DFT results

Q: What does HSE06 + spin-orbit coupling give for Sc2Rh5SiB2 in P4/mbm, no. 127?
A: The Seebeck coefficient along a at zero doping and T = 300 K is -7 uV/K, the Seebeck coefficient along a at zero doping and T = 600 K is -18 uV/K, the Seebeck coefficient along a at zero doping and T = 900 K is -27 uV/K, the intrinsic c-axis thermopower at room temperature is -10 uV/K, the intrinsic c-axis thermopower at 600 K is -18 uV/K and the intrinsic c-axis thermopower at 900 K is -25 uV/K.

Q: What does r²SCAN+rVV10 give for cubic PtIn2(111) on a rhombohedral MgTiO3(0001) substrate (remark: this method failed a lab check: work of separation)?
A: The work of separation per unit area is 0.76 J/m².

Task: estimate the r²SCAN+rVV10 result for Na2ReCl6 (sodium rhenium chloride) in R-3, no. 148.
Answer: compression modulus 16 GPa

Q: What does r2SCAN meta-GGA give for the Sc-Ir-In compound ScIr2In in Fm-3m, no. 225?
A: The compression modulus is 193 GPa.

Task: estimate the HSE06 hybrid DFT result for NaAuS3 (sodium gold sulfide) in C2/c, no. 15.
Answer: calculated VBM–CBM gap 2.5 eV

Q: What does r2SCAN meta-GGA give for a neutral In-on-Sn antisite in Ag-In-Sn compound Ag3In4Sn in P3m1, no. 156 (supercell size: 32 atoms, reference: pure elements)?
A: The E_form is -0.3 eV.

Task: estimate the r²SCAN+rVV10 result for C6H14Mo2N2O8S4Zn in P21, no. 4.
Answer: closest H–O contact distance 0.97 angstrom, closest N–H contact distance 1.02 angstrom, closest H–C contact distance 1.09 angstrom, closest C–O contact distance 1.24 angstrom, closest Mo–O contact distance 1.69 angstrom and closest C–S contact distance 1.84 angstrom

Task: estimate the r2SCAN meta-GGA result for the V-Be compound VBe4 in I4/mmm, no. 139.
Answer: average volume per atom 9 Å³/atom